DFT results

We ran the Boltzmann equation for a metal (r2SCAN, scaled by Ziman's formula, with PBEsol's spin-orbit correction) on Hf6CoSb2 in P-62m and found that its phonon-limited resistivity at 77 K by Ziman's formula in r2SCAN, with any correction for spin-orbit coupling is 11.94 μΩ cm.